First-principles data

formula	symmetry	functional	result
PdNi	R-3m	DFT-LDA	unit cell volume (hexagonal axes, 6 atoms) 74.14 Å³; volume per atom 12.36 Å³
Ce₅Nd₃N₈	R3̄m, #166	r²SCAN	volume of the unit cell (hexagonal axes) 796.3 Å³; number of formula units Z 3
NiAl₂GeO₆	R3, #146	r2SCAN+U	volume of the unit cell (hexagonal axes, 30 atoms) 270.6 Å³; volume per atom 9.020 Å³
Nb₃V₃RhGa	R3, #146	GGA-PBEsol	unit cell volume (hexagonal axes) 360.2 Å³; number of atoms in the cell 24
Ru₅IrNi₃	P31m, #157	HSE	unit cell volume 113.7 Å³; number of formula units Z 1; volume per atom 12.63 Å³
full-Heusler Ni₂HfSn	-	r²SCAN	unit cell volume (Z = 4) 241.4 Å³
Zn₂SnGe₂O₈	C2/m, #12	GGA-PBEsol	volume of the unit cell (Z = 2) 286.8 Å³
Rb₂Ho₂HfS₆	C2/m, #12	r2SCAN+rVV10	volume of the conventional unit cell (Z = 2) 605.0 Å³
Bi₈Te₉	R3̄m, #166	PBE+D3(BJ)	cell volume V (hexagonal axes) 1720 Å³; number of formula units Z 3; volume per atom 33.73 Å³
Ba3GeO	Pnma	r2SCAN+rVV10	unit-cell volume 609.6 Å³; number of atoms in the cell 20; volume per atom 30.48 Å³
V₂RhGa	P4/mmm, #123	r2SCAN+SOC	unit cell volume (4 atoms) 53.86 Å³
Ce₃YS₄	Pm3̄m, #221	r²SCAN	volume of the conventional unit cell (Z = 1) 188.6 Å³